We ran r2SCAN+rVV10 with HSE06 band edges on a film of orthorhombic Gd3GaO6(110) on t-HfO2(001) (remark: 4f levels left out) and found that its valence band lineup (Gd3GaO6 measured from HfO2) is 1.10 eV and its conduction band lineup (Gd3GaO6 measured from HfO2) is 0.123 eV.
We ran HSE06 on SiTe3 in Pnma and found that its theoretical energy band gap is 0.33 eV.
We ran LDA on Mo2VSe2Te4 in P3m1 (remark: doubtful: it includes the strain energy of another functional's geometry) and found that its formation energy from the elements is -0.35 eV/atom.
When YZnAsO in P4/nmm is calculated with r²SCAN, the largest ωLO among the polar modes is 560 cm⁻¹.
We ran r2SCAN shifted to the HSE06 gap on dysprosium oxyfluoride in R-3m and found that its ordinary refractive index at 589 nm is 1.81 and its refractive index for 589 nm light polarised parallel to the c-axis is 1.78.
When a bilayer of ZnPSe3 is calculated with r2SCAN+rVV10 (remark: this method failed a lab check: work of separation), the work of separation is 0.255 J m-2.
We ran HSE06 on Sb3GaS4Te2 in Cm and found that its density of states N(E) averaged over approximately EF ± 0.2 eV is 0.227 states/eV per atom.
We ran HSE06 on CuAuAl2Se4 in I-42m and found that its theoretical direct band gap is 1.35 eV, its theoretical Eg^SOC is 1.29 eV and its theoretical Eg^dir (with SOC) is 1.29 eV.
We ran r²SCAN on SrAs2O6 in P63/mcm (at a temperature of 300 K) and found that its median phonon mean free path for heat conduction is 41 nm, its thermal-conductivity-weighted median phonon group velocity is 3.4 km/s and its median lifetime of heat-carrying phonons is 13 ps.
We ran r2SCAN+rVV10 on C22H14Br2F4N6O2Zn in C2 and found that its mean net atomic charge of Zn from Bader analysis is 1.10 e, its mean net atomic charge of C from Bader analysis is 0.49 e, its mean net atomic charge of O from Bader analysis is -1.21 e, its mean net atomic charge of N from Bader analysis is -1.32 e, its mean net atomic charge of H from Bader analysis is 0.17 e and its mean net atomic charge of Br from Bader analysis is -0.60 e.
When H_i in bixbyite scandium oxide is calculated with r2SCAN, against HSE06's band edges, the donor ionization energy is 2.07 eV, the ionisation energy of the defect's deepest level with respect to the closer band edge is 2.07 eV, the acceptor level above the VBM is 3.63 eV and the formation energy of H_i⁺ at the VBM is -1.85 eV.
We ran r²SCAN on the Mn-Cu-Al compound MnCuAl2 in P4/mmm and found that its modulus of rigidity (G) is 66 GPa.
When arsenic pentafluoride in I4/m is calculated with r2SCAN+rVV10, the modulus of rigidity (G) is 21.6 GPa, the Young's modulus (Y) is 51.6 GPa, the Poisson's ratio ν is 0.19, the density ρ is 3.87 g/cm3, the hydrostatic bulk modulus is 17.1 GPa and the A^U is 6.0.
We ran WC on sodium lithium zinc sulfide (NaLiZnS2) in P3m1 (-0.75% isotropic strain within the (0001) plane) and found that its hole effective mass (harmonic mean over directions) is 0.692 m0.
When DyIBr2 in C2/m is calculated with r2SCAN+rVV10 (remark: 4f levels left out), the hull distance is 4 meV/atom, the density ρ is 5.02 g/cm3 and the DFT+SOC formation energy is -1.943 eV/atom.
We ran r²SCAN on yttrium silver germanide (Y3Ag4Ge4) in Immm and found that its real part of the dielectric function at 633 nm is 8.3 and its ε2 at 633 nm is 18.
When the Cu-Au-Al compound Cu3Au4Al2 in C2/m is calculated with r²SCAN, the unscreened free-carrier plasma energy ħω_p is 7.04 eV, the minimum unscreened ħω_p over polarizations is 6.66 eV, the Q_LSP (−ε′/ε″) at 633 nm is 1.3, the solar absorptance of an opaque sample is 23 %, the visible light transmittance of a 10 nm film is 34 % and the width of the hyperbolic frequency range is 0.00 eV.
We ran GGA-PBEsol on Fr5CuO2Te in P4/mmm and found that its incompressibility is 20 GPa.
We ran r²SCAN on iron rhenium germanide (Fe9ReGe8) in Cmmm (small pair separation) and found that its density of states N(E) averaged over approximately EF ± 0.4 eV is 0.538 states/eV per atom, its spin polarization near the Fermi level is -11.22 %, its total spin magnetic moment of the cell is 39.36 Bohr magnetons, its maximum site-projected spin moment is 2.468 Bohr magnetons and its defect–defect interaction energy (negative if attractive) is -0.890 eV.
We ran r2SCAN+rVV10 on barium bismuth antimonide (Ba2Bi4Sb) in I4/mmm and found that its elastic constant C11 is 79.3 GPa, its elastic constant C12 is 19.6 GPa, its elastic constant C13 is 27.3 GPa, its elastic constant C33 is 56.1 GPa, its elastic constant C44 is 17.4 GPa and its elastic constant C66 is 7.3 GPa.
When the In-Ga-Sn compound In5Ga2Sn2 in C2/m is calculated with r²SCAN, the mean net atomic charge of In from Bader analysis is 0.17 e, the mean net atomic charge of Ga from Bader analysis is -0.27 e and the mean net atomic charge of Sn from Bader analysis is -0.15 e.
We ran r²SCAN on the Pd-Al compound Pd13Al5 in C2/m and found that its 4d-projected electron count per Pd site in the occupied bands is 9.4, its mean energy of the filled palladium 4d states measured from the Fermi level is -3.10 eV, its 3p-projected electron count per Al site in the occupied bands is 1.9 and its mean energy of the filled aluminum 3p states measured from the Fermi level is -4.00 eV.
When electrons in marcasite-type RuTe2 in Pnnm is calculated with HSE06+SOC, the thermopower at 600 K for a doping level of 1e+18 cm⁻³ is -682 μV/K, the thermopower at 600 K for a doping level of 1e+19 cm⁻³ is -487 μV/K, the thermopower at 600 K for a doping level of 1e+20 cm⁻³ is -309 μV/K and the thermopower at 600 K for a doping level of 1e+21 cm⁻³ is -163 μV/K.
When zirconium tantalum tin sulfide (ZrTaSn2S8) in P2/m is calculated with MS-B86bl, the theoretical energy band gap is 0.00 eV.